DFT results

Crystal & Symmetry & Method & Result \\
\hline
H2CoO2 & Cm & MACE-MPA-0 (machine-learned potential) & conventional cell volume 164.5 Å³; number of atoms in the cell 20; volume per atom 8.227 Å³ \\
Al2B2N3Sb & P3m1 & PBE+D3(BJ) & conventional cell volume (16 atoms) 225.8 Å³ \\
cubic Sc$_3$BiO & Pm$\bar{3}$m & r²SCAN+rVV10 & conventional cell volume (Z = 1) 89.85 Å³; volume per atom 17.97 Å³ \\
Zn5In4As4Te5 & Imm2 & r²SCAN+rVV10 & conventional cell volume (Z = 2) 1012 Å³ \\
triclinic Pd$_2$Cd & P$\bar{1}$ & r²SCAN+D3(BJ) & conventional cell volume 95.51 Å³; number of formula units Z 2; volume per atom 15.92 Å³ \\
B20 cobalt monosilicide & P2$_1$3 & GGA-PBE & conventional cell volume (Z = 4) 86.94 Å³; volume per atom 10.87 Å³ \\
Hf3Ta2N3 & I4/mmm & GGA-PBE & conventional cell volume 217.8 Å³; number of atoms in the cell 16 \\
In2TiF6 & P-3m1 & r²SCAN+U & conventional cell volume (9 atoms) 145.1 Å³ \\
La2CoAg & P21/m & r²SCAN & conventional cell volume (Z = 2) 202.8 Å³ \\
cubic TiCo & Pm$\bar{3}$m & EAM (force field) & conventional cell volume (2 atoms) 28.36 Å³ \\
cubic Zr$_2$Pt$_6$B & Fm$\bar{3}$m & PET-MAD-S 1.6 (machine-learned potential) & conventional cell volume 565.9 Å³; number of formula units Z 4; volume per atom 15.72 Å³ \\
CaLu2HfO6 & Pc & r²SCANh & conventional cell volume 257.0 Å³; number of atoms in the cell 20 \\
rhombohedral NiMoCl$_6$ & R$\bar{3}$ & GGA-PBEsol & conventional cell volume (hexagonal axes) 480.3 Å³; number of atoms in the cell 24 \\
rhombohedral Zn$_4$SeS$_3$ & R3m & r²SCAN+rVV10 & conventional cell volume (hexagonal axes) 482.4 Å³; number of formula units Z 3 \\
trigonal NaAl$_2$Si$_2$ & P$\bar{3}$m1 & r²SCAN & conventional cell volume 106.8 Å³; number of atoms in the cell 5 \\
rhombohedral Ba$_2$La$_2$Cu$_{13}$ & R$\bar{3}$m & r²SCAN & conventional cell volume (hexagonal axes, Z = 3) 1118 Å³ \\
tetragonal titanium nickelide & P4/nmm & GGA-PBE & conventional cell volume 54.87 Å³; number of atoms in the cell 4; volume per atom 13.72 Å³ \\
monoclinic Ag$_2$B$_2$STe$_2$Se & C2 & PET-MAD-S 1.6 (machine-learned potential) & conventional cell volume 330.9 Å³; number of formula units Z 2 \\
orthorhombic LiLaCdAs$_2$ & Pmmm & r²SCAN & conventional cell volume (Z = 1) 109.6 Å³ \\
rhombohedral lithium metaniobate & R3m & MACE-MPA-0 (machine-learned potential) & conventional cell volume (hexagonal axes, Z = 3) 195.8 Å³ \\
hexagonal AgZn$_5$ & P$\bar{6}$2m & r²SCAN & conventional cell volume (6 atoms) 87.05 Å³ \\
CsCl-type ScRh & - & vdW-DF2 & conventional cell volume (Z = 1) 35.74 Å³ \\
orthorhombic Mg$_2$CdO$_3$ & Cmcm & GGA-PBEsol & conventional cell volume 259.6 Å³; number of atoms in the cell 24 \\
Mo2S2SeTe & P3m1 & rVV10 & conventional cell volume (12 atoms) 252.5 Å³ \\